Computed values

1. SrIn₂As₂ in P6₃/mmc, no. 194: Boltzmann equation in r2SCAN+rVV10 mean width of the phonons, as a share of their frequency, in r2SCAN with dispersion forces at 300 K 0.9 %
2. Hg₂ZnSe₃ in Imm2, no. 44, temperature: 300: Boltzmann equation in r2SCAN+rVV10 mean width of the phonons, as a share of their frequency, in r2SCAN with dispersion forces at 300 K 7.5 %, share of the lattice thermal conductivity that is tunnelling between modes in r2SCAN with dispersion forces at 300 K 16.07 %